Computed values

trigonal iron cobalt germanide (Fe2Co3Ge) (space group P-3m1) was studied in r2SCAN, where its electronic density of states near the Fermi level (within about 0.4 eV) equals 0.309 states/eV per atom, its spin polarization ratio near the Fermi energy equals -4.78 % and its highest spin moment of any atom equals 3.174 μB.